Simulation summary

Formula & Space group & Functional & Wire-grid ER (365 nm) [dB] & Transmittance of the wire-grid polarizer at 365 nm [%] \\
\hline
Mo2As3P & Cm & Meep, on r2SCAN & 52.7 & 54 \\